Calculated properties

PBEsol+DMFT predicts that AuNiS₂ in No. 166 has a largest paramagnetic-state d-shell local moment at long times of 0.279 Bohr magnetons, a highest instantaneous on-site magnetic moment of the d electrons of 1.134 Bohr magnetons and a quasiparticle mass enhancement factor m*/m_b of 1.357.
r²SCAN with HSE06 band edges predicts that a vacancy on the Ge sublattice in Zn₂GeSiN₄ in No. 82 (remark: further charges may be stable) has a number of unpaired spins in charge state +4 of 0.00, a number of unpaired spins in charge state +3 of 1, a number of unpaired spins in charge state +2 of 0.00 and a number of unpaired spins in charge state 0 of 4.
r²SCAN with HSE06 band edges gives interstitial La in La₂GaN₃ in No. 15 (in equilibrium with the competing phases the host would decompose into) (remark: further charges may be stable) a formation energy at the VBM for charge state +3 of 0.87 eV.
PBEsol gives ScAg₂InO₄ in No. 164 a static dielectric constant κ of 11.5.